First-principles data

crystal, symmetry, method, result
ScCoSn, "Cmcm, orthorhombic", DFT (r2SCAN), Co–Sn nearest-neighbor distance 2.60 Å; Sc–Co nearest-neighbor distance 2.69 Å
NiO, "Fm-3m, cubic", r2SCAN+U, saturation magnetisation μ_0M_s 0.00 T; energy change from FM to the most stable non-FM ordering -110 meV per magnetic atom